compound	symmetry	system	functional	electron effective mass m* [m_0]
Ba$_{2}$Hf$_{3}$O$_{8}$	#12	-	r2SCAN meta-GGA	0.87
RbK2IrH6	Fm-3m, No. 225	-	r2SCAN meta-GGA	0.52
USe2Br2	P-1	-	r²SCAN+rVV10	31.00
MgZnGeSe$_{4}$	#82	-	mTASK	0.95
Zn$_{2}$CdS$_{3}$	#36	-	r2SCAN meta-GGA	0.18
CoMn$_{2}$O$_{6}$	#12	-	r²SCAN+U+rVV10	1.10
Y2CuPdO6	P21/c	-	r2SCAN meta-GGA	2.60
ZnMn$_{2}$O$_{4}$	#88	-	r²SCAN+U	1.40
Li$_{3}$Ag$_{3}$P$_{2}$S$_{8}$	#1	-	r2SCAN meta-GGA	0.72
K$_{2}$AgU$_{2}$Se$_{6}$	#12	-	r²SCAN+rVV10	2.80
W2Mo2SeTe7	P3m1	+2% uniaxial strain along [1-100]	rev-vdW-DF2	0.78
NiMn$_{2}$O$_{6}$	#162	-	r²SCAN+U+rVV10	1.70
CsLiDy$_{2}$S$_{4}$	#63	-	r²SCAN+rVV10	0.55
Ba$_{3}$SrC$_{8}$	#5	-	optB88-vdW	0.56
ScAlSe3	Ama2, No. 40	-	r²SCAN+rVV10	0.98
Na$_{4}$Ni$_{3}$Sb$_{2}$O$_{10}$	#12	-	r²SCAN+U	0.42